According to DFT (PBE), Cs2CuGaI6 [Fm-3m, no. 225] has a cell volume (40 atoms) of 1552 Å³.

According to r2SCAN meta-GGA, RbCu4Se3 [P4/mmm] has a unit cell volume (8 atoms) of 160.9 Å³.